Within r2SCAN with hybrid band edges, the a-Ta0.9Al0.1O2.4/4H-SiC insulator-semiconductor interface (remark: a learned potential made the glass) is found to have a valence band discontinuity ΔEv (positive if higher in 4H-SiC) of 2.372 eV. crystalline MoWN2 on a-HfO2, with 2 O/nm² at the interface was studied in r2SCAN with HSE06 band edges (remark: a learned potential made the glass; doubtful), where its p-type Schottky barrier height equals 3.726 eV. Within r2SCAN with HSE06 band edges, Ti on a-HfO2 (remark: a learned potential made the glass; doubtful) is found to have a p-type Schottky barrier height of 4.33 eV. crystalline Ti3W on a-HfO2, with 2 O/nm² at the interface was studied in r2SCAN with HSE06 band edges (remark: a learned potential made the glass; doubtful), where its p-type Schottky barrier height equals 4.245 eV. crystalline MoWN2 on amorphous HfSiO4 with 2 O/nm² between them was studied in r2SCAN with HSE06 band edges (remark: a learned potential made the glass; doubtful), where its p-type Schottky barrier height equals 4.17 eV. the Ge(001)/Yb3Ge5 interface was studied in r2SCAN with HSE06 band edges, where its p-type Schottky barrier height equals 0.40 eV. AlSc on a-SiO2 was studied in r2SCAN with HSE06 band edges (remark: a learned potential made the glass; doubtful), where its p-type Schottky barrier height equals 5.65 eV. Within r2SCAN with HSE06 band edges, crystalline NbZrC2 on a-Al2O3 (remark: a learned potential made the glass; doubtful) is found to have a p-type Schottky barrier height of 4.402 eV.